- CoMnO3 (No. 148): DFT-r2SCAN a 4.903 angstrom, c-axis length 13.64 angstrom, crystal density 5.679 g cm⁻³, average nearest-neighbor distance ⟨dNN⟩ 1.898 angstrom [experiment: a = 4.933, c = 13.71 Å (ilmenite, 298 K)]